Simulation summary

amorphous Co63Zr14Y12Fe11 by DFT-r2SCAN (remark: a learned potential made the glass) => mass density 7.48 g/cm^3